Calculated properties

SnCdCu2Se3S (Cm), antimony on the tin site, at the chemical potential limit most favorable to the defect by r²SCAN with HSE06 band edges → formation energy in the +1 charge state with the Fermi level at the valence band maximum 0.25 eV, formation energy in the 0 charge state with the Fermi level at the valence band maximum 0.87 eV, formation energy in the -1 charge state with the Fermi level at the valence band maximum 1.84 eV